First-principles data

## rhombohedral BeBa$_3$O$_3$Te (space group R-3c)
DFT-PBE results
ρ: 5.23 g/cm^3
energy relative to competing phases: 66 meV/atom
cohesion energy: 5.01 eV/atom

## KTl2F3 (space group I4/mmm)
r2SCAN+rVV10 results
ρ: 6.94 g/cm^3
energy relative to competing phases: 41 meV/atom
cohesion energy: 3.59 eV/atom

## tetragonal Os$_3$Ni$_4$Ta$_5$ (space group P4/mmm)
DFT-r2SCAN results
ρ: 16.44 g/cm^3
cohesion energy: 7.21 eV/atom
electronic DOS g(E$_F$): 0.66 per eV per atom

## tetragonal NbTaS$_2$F$_4$ (space group P4/mmm), 1/1 SL
DFT-PBEsol results
ρ: 4.485 g/cm^3
avg. NN distance r$_{NN}$: 2.098 Å
a: 4.050 Å
c-axis lattice parameter: 9.345 Å
average distance d$_{avg}$ from Ta to the 4 nearest atoms: 2.025 Å
average distance d$_{avg}$ from Nb to the 4 nearest atoms: 2.025 Å

## NaSb(BF4)F3 (space group Pmn21)
DFT-PBE results
ρ: 2.46 g/cm^3
energy relative to competing phases: 32 meV/atom
cohesion energy: 4.48 eV/atom

## orthorhombic Zn$_2$MgLa$_2$ (space group Cmmm)
DFT-r2SCAN results
ρ: 5.45 g/cm^3
energy relative to competing phases: 33 meV/atom
cohesion energy: 2.77 eV/atom
electronic DOS g(E$_F$): 0.96 per eV per atom

## cubic GaNiFe$_6$ (space group Fm-3m)
DFT-r2SCAN results
ρ: 8.09 g/cm^3
energy relative to competing phases: 72 meV/atom
cohesion energy: 4.47 eV/atom
electronic DOS g(E$_F$): 0.68 per eV per atom

## hexagonal Ti$_3$B$_4$Sb (space group P-6m2)
DFT-r2SCAN results
ρ: 5.76 g/cm^3
cohesion energy: 6.04 eV/atom
electronic DOS g(E$_F$): 0.301 per eV per atom